DFT results

| Compound | Symmetry | Theory | Result |
|---|---|---|---|
| SrUBr$_6$ | #15 | r2SCAN+rVV10 | U 6d electron count per atom (filled states) 2.2; U 5f electron count per atom (filled states) 2.8; barycentre of the filled part of the U 5f band referenced to the valence band edge E$_v$ -0.72 eV; Br 4p electron count per atom (filled states) 5.4; barycentre of the filled part of the Br 4p band referenced to the valence band edge E$_v$ -2.41 eV |
| SrPt$_3$P | #63 | r²SCAN | Pt 5d electron count per atom (filled states) 9.0; barycentre of the filled part of the Pt 5d band referenced to the Fermi energy -3.62 eV; P 3p electron count per atom (filled states) 3.6; barycentre of the filled part of the P 3p band referenced to the Fermi energy -5.71 eV |